InSb3Te6 in Cm, no. 8
functional: PBE+D3(BJ)
unit cell volume: 622.2 Å³
number of formula units Z: 2

ZrPtSSe3 in Pm, no. 6
functional: DFT-LDA
unit cell volume (Z = 2): 248.7 Å³
volume per atom: 20.72 Å³